DFT results

r2SCAN+U gives trirutile Ta2CoO6 (at 300 K) an a-axis lattice thermal conductivity of 6.4 W m⁻¹ K⁻¹, a lattice thermal conductivity along [010] of 6.4 W m⁻¹ K⁻¹ and a lattice thermal conductivity κl in the c direction of 5.8 W m⁻¹ K⁻¹.

r2SCAN+SOC gives Na2MnZr2S6 (C2/m) a magnetic anisotropy energy density of 0.016 MJ/m³ and an anisotropy energy E_ani of 0.024 meV per magnetic atom.

r²SCAN gives Cu21OTe16 (No. 6) (wavelength: 633, thickness: 10) a lowest plasma energy ħω_p over all polarisations of 1.38 eV, a principal plasma energy ratio ħω_p,mid/ħω_p,max of 0.88, a transparency bandwidth above the lowest plasmon energy of 0.00 eV, a R(633 nm) of 21 %, a localized surface plasmon resonance quality factor −ε1/ε2 at 633 nm of 0.00 and a CIELAB L* of 54.

PBEsol+D3 gives ordered Cs0.5Rb0.5LiCdTe2 (No. 21) a me* of 0.15 mₑ.

r2SCAN+U predicts that CrMn3Li2O8 (No. 12) has an electric field gradient (EFG) Vzz at lithium nuclei of -0.031 ×10²¹ V/m², an EFG asymmetry (Li) of 0.10, a magnitude of e²qQ/h at the Li site of 0.030 MHz, a position of the highest-frequency peak in the lithium NQR spectrum of 0.015 MHz, an electric field gradient (EFG) Vzz at chromium nuclei of -1.73 ×10²¹ V/m² and an EFG asymmetry (Cr) of 0.93.

r2SCAN+SOC gives C13H15NO6 (No. 2) a valence-band spin splitting of 0.00 meV, a linear spin-splitting coefficient for holes of 0.00 eV Å, an energy separation of the spin-split conduction bands of 0.00 meV and a SOC-induced spin-splitting parameter α (conduction band) of 0.00 eV Å.

r2SCAN+rVV10 predicts that PrKGeS4 (No. 4) has a VB1–VB2 splitting of 0.14 eV.

r²SCAN predicts that Al5Ta2Ge5 (No. 63) has an optical absorption per unit volume of a small spherical particle in water between 400 and 700 nm of 7.9 μm²/μm³ and an optical absorption per unit volume of a small spherical particle in water between 700 and 1350 nm of 3.5 μm²/μm³.

strained cells' stresses (r2SCAN+rVV10) gives RbLiTe (P4/nmm) a longitudinal modulus used as AMSET input of 36 GPa.

r2SCAN+rVV10 gives Cs2SrTa6Cl18 (R-3) a mean atoms-in-molecules (AIM) basin volume for Cs of 35.2 Å3, a mean atoms-in-molecules (AIM) basin volume for Sr of 18.9 Å3, a mean atoms-in-molecules (AIM) basin volume for Ta of 13.7 Å3 and a mean atoms-in-molecules (AIM) basin volume for Cl of 27.8 Å3.

r2SCAN+rVV10 predicts that (Ta2O5)0.5(Y2O3)0.5 glass (remark: a learned potential made the glass) has a constant-volume specific heat (harmonic approximation, 500 K) of 0.400 J g⁻¹ K⁻¹ and a constant-volume specific heat (harmonic approximation, 600 K) of 0.413 J g⁻¹ K⁻¹.

r²SCAN predicts that Ta4GeC2As (No. 187) has an absorptive part of the interband relative permittivity at 0.5 eV of 46, an absorptive part of the interband relative permittivity at 0.75 eV of 28, an absorptive part of the interband relative permittivity at 1 eV of 30, an absorptive part of the interband relative permittivity at 1.25 eV of 37, an absorptive part of the interband relative permittivity at 1.5 eV of 32 and an absorptive part of the interband relative permittivity at 2 eV of 26.

r²SCAN gives Zn3Sr3Ba (No. 166) a saturation magnetisation μ_0M_s of 0.016 T and a spin polarization at the Fermi level of 10 %.

r2SCAN+rVV10 predicts that AlOF (No. 59) has a calculated monolayer band gap of 6.82 eV.

r²SCAN gives Rh2LaCa3 (No. 12) an electric field gradient (EFG) Vzz at lanthanum nuclei of 8.64 ×10²¹ V/m², an EFG asymmetry (La) of 0.11, a magnitude of e²qQ/h at the La site of 43.0 MHz and a position of the highest-frequency peak in the lanthanum NQR spectrum of 9.21 MHz.

HSE06 predicts that an ultrathin sheet of TiCl2 has a calculated widest gap in the density of states around EF of 1.506 eV and a calculated gap between the highest occupied and lowest unoccupied levels of 1.506 eV.

r²SCAN predicts that MoTi3N5 (No. 8) has a ρ_calc of 5.56 g/cm3, a crystal binding energy relative to isolated atoms of 6.32 eV atom⁻¹ and a N(EF) of 0.20 per eV per atom.

r²SCAN gives NiZr3O (No. 63) a resistivity ρa at T = 300 K of 50 μΩ·cm, a resistivity ρb at T = 300 K of 88 μΩ·cm and a ρ (I ∥ c) at 300 K of 79 μΩ·cm.

rev-vdW-DF2 predicts that Zr3V2Se10 (C2/m) has a total magnetic moment per atom of 0.1 μ_B/atom.

r²SCAN gives Pd2Y6N (No. 14) a formation enthalpy of -0.8 eV atom⁻¹.

r2SCAN+rVV10 predicts that (HfO2)0.85(TiO2)0.15 glass (remark: a learned potential made the glass; this method failed its lab check; its conductivities tend to be low) has a 600 K thermal conductivity by the Allen-Feldman (AF) method of 1.04 W m⁻¹ K⁻¹.

PBEsol+SOC gives the (100) surface of Co2WSi2 (I4/mmm) (3.5 Å film) (remark: doubtful: it includes the strain energy of another functional's geometry) a surface energy σ of 2.5 J/m2.

r²SCAN predicts that PdTiHf4 (No. 123) has a shear modulus of 29.7 GPa, a Young's modulus of 81.6 GPa, a Poisson's ratio ν of 0.37, a ρ_calc of 11.9 g/cm3, a modulus of hydrostatic compression of 96.9 GPa and an A^U of 18.

r²SCAN predicts that ordered ScMg0.5Zn1.5 (No. 164) has a formation enthalpy of -0.3 eV atom⁻¹.

r2SCAN+rVV10 predicts that BaAu2SnS4 (I222) has an elastic tensor component C44 of 6.1 GPa, an elastic tensor component C55 of 13.4 GPa and an elastic tensor component C66 of 18.2 GPa.

r2SCAN+U predicts that FeZnF5 (No. 2) has an elastic tensor component C24 of -21.8 GPa, an elastic tensor component C25 of 3.9 GPa, an elastic tensor component C26 of -9.3 GPa, an elastic tensor component C34 of 3.5 GPa, an elastic tensor component C35 of -14.3 GPa and an elastic tensor component C36 of -14.8 GPa.

r2SCAN shifted to the HSE06 gap gives Pt4TiHf2Sb4 (No. 121) a real part of the refractive index at 589 nm with the electric field perpendicular to c of 5.94 and a refractive index at 589 nm for light polarized along c of 5.15.

LDA predicts that HgSnS2 (No. 166) (remark: doubtful: it relaxed to a cell whose proportions differ from the given one's by over 8%) has a softest optical mode frequency at q = 0 (negative if unstable) of 27.94 cm^-1.

r2SCAN+U gives FeTe6O13 (No. 2) (remark: without LO-TO splitting) a highest Γ-point phonon frequency of 780 cm^-1.

PBEsol predicts that Au2Nb3Hf3 (No. 155) has an incompressibility of 171 GPa.

r²SCAN predicts that Hf6O (No. 148) has a R at λ = 450 nm of 51 %, a R at λ = 550 nm of 52 %, a R at λ = 633 nm of 54 % and a R at λ = 650 nm of 53 %.

r2SCAN+rVV10 gives Cu2Sb (No. 12) a 3d-projected electron count per Cu site in the occupied bands of 9.8, a normalized first moment of the occupied Cu 3d projected density of states about EF of -3.27 eV, a 5s-projected electron count per Sb site in the occupied bands of 1.8, a normalized first moment of the occupied Sb 5s projected density of states about EF of -9.41 eV, a 5p-projected electron count per Sb site in the occupied bands of 3.7 and a normalized first moment of the occupied Sb 5p projected density of states about EF of -3.70 eV.